DFT results

Hf2BiSb5 (space group Cm) by PBEsol => cell volume (16 atoms) 392.4 Å³, volume per atom 24.52 Å³
FeMo3O6 (space group Pc) by r2SCAN+U => unit cell volume 232.6 Å³, number of atoms in the cell 20
LaRu4P12 (space group Im-3) by r2SCAN0 => unit cell volume 516.5 Å³, number of atoms in the cell 34
Ga2HfF6 (space group R-3) by r2SCAN+rVV10 => volume of the unit cell (hexagonal axes) 446.3 Å³, number of formula units Z 3, volume per atom 16.53 Å³
orthorhombic PtSi (space group Pnma) by PET-OMAD-S (machine-learned potential) => volume of the unit cell 119.0 Å³, number of formula units Z 4
Cs2ZrCl4Br2 (space group C2/m) by vdW-DF2 => unit cell volume (Z = 2) 615.6 Å³
Pb3CdS4 (space group R-3m) by HSE06 => volume of the unit cell (hexagonal axes, 24 atoms) 597.0 Å³, volume per atom 24.88 Å³
Cs2KMoBr4F2 (space group I4/mmm) by HSE06 => volume of the conventional unit cell (20 atoms) 642.2 Å³
TiMoPd6 (space group Pmm2) by r²SCAN => volume of the unit cell 118.5 Å³, number of formula units Z 1
ReRuRhGe (space group F-43m) by HSE06 => unit cell volume 224.9 Å³, number of atoms in the cell 16, volume per atom 14.06 Å³
MoRu3 (space group P63/mmc) by r²SCAN => unit cell volume 111.8 Å³, number of atoms in the cell 8, volume per atom 13.97 Å³
SrIr4Ga2Ge4 (space group I-42m) by r²SCAN => volume of the conventional unit cell 399.1 Å³, number of formula units Z 2, volume per atom 18.14 Å³
Pt2AsTe (space group P-6m2) by r²SCAN => cell volume V (4 atoms) 79.68 Å³
Sr2CrNbO6 (space group P63/mmc) by r2SCAN+U => unit cell volume 504.8 Å³, number of atoms in the cell 40
Cd2SSe (space group P4/mmm) by PBE => conventional cell volume 89.08 Å³, number of formula units Z 1, volume per atom 22.27 Å³
Mg2Ag3Ga (space group Cmmm) by r²SCAN => unit cell volume (Z = 2) 209.2 Å³
AuGa2O4H (space group R-3m) by r²SCAN => volume of the unit cell (hexagonal axes, Z = 3) 246.0 Å³
TcPd2 (space group Immm) by PBEsol => unit cell volume 85.02 Å³, number of atoms in the cell 6
Gd2Au2GaSb (space group P-6m2) by SevenNet-0 (machine-learned potential) => cell volume 140.1 Å³, number of formula units Z 1
NaHg3 (space group Pm-3m) by AM05 (remark: doubtful: the pseudopotential, basis or grid may have caused an error) => unit cell volume (4 atoms) 80.48 Å³
GaGeSe (space group R-3m) by LDA => cell volume (hexagonal axes) 418.8 Å³, number of formula units Z 6, volume per atom 23.26 Å³
Ba2GaPO6 (space group Pmm2) by PET-OMAD-S (machine-learned potential) => volume of the unit cell (10 atoms) 132.6 Å³, volume per atom 13.26 Å³
Cd2SnO4 (space group Pbam) by r²SCAN => unit cell volume 177.5 Å³, number of atoms in the cell 14
HfNb2C (space group Cmmm) by r²SCAN => conventional cell volume (Z = 2) 128.7 Å³, volume per atom 16.09 Å³
cubic SrZrO3 (space group Pm-3m) by r²SCAN => cell volume (Z = 1) 71.50 Å³, volume per atom 14.30 Å³
Ru3Ni (space group P-6m2) by LDA => volume of the unit cell (Z = 1) 50.07 Å³, volume per atom 12.52 Å³
In2AlPAs2 (space group P3m1) by PBEsol => unit cell volume (6 atoms) 152.6 Å³
Fe4O5 (space group Cmcm) by vdW-DF2 => volume of the conventional unit cell 379.1 Å³, number of formula units Z 4, volume per atom 10.53 Å³
Ba3HfTiSnO9 (space group P3m1) by vdW-DF-cx => cell volume 208.0 Å³, number of atoms in the cell 15
AgAl3 (space group C2/c) by EAM (force field) => unit cell volume (Z = 4) 266.7 Å³
zinc-blende Sn0.5Ge0.5 by r²SCAN => cell volume (8 atoms) 230.0 Å³
ScS (space group P63/mmc) by PET-OMat-S (machine-learned potential) => volume of the unit cell 72.78 Å³, number of formula units Z 2